First-principles data

trigonal Ag2CuPt3 (P-3m1), (0001) face, sites: 1 by RPA, on RPBE's structures → ΔE_O* (RPA) 1.21 eV, OH adsorption energy E_ads calculated within the random-phase approximation (RPA) 0.74 eV, RPA adsorption energy of O relative to that of OH 0.47 eV